Calculated properties

Al₃InSb₄ (P4̄3m, cubic), at 1 GPa
functional: PBEsol
lowest optical phonon frequency at Γ (imaginary shown as negative): 43.92 cm⁻¹
average lattice thermal conductivity at 300 K: 15.69 W/m-K
average lattice thermal conductivity of the isotopically pure crystal at 300 K: 15.81 W/m-K

Al₃B₂P₃As₂ (R3m, rhombohedral), +0.75% biaxial strain in the (0001) plane
functional: r²SCAN
lowest optical phonon frequency at Γ (imaginary shown as negative): 70.61 cm⁻¹

CuCo5 (P-62m)
functional: r²SCAN
lowest optical phonon frequency at Γ (imaginary shown as negative): 143.4 cm⁻¹

Tl₂Li₂STe₃ (C2, monoclinic), -0.5% biaxial strain in the (001) plane
functional: r²SCAN
lowest optical phonon frequency at Γ (imaginary shown as negative): 39.16 cm⁻¹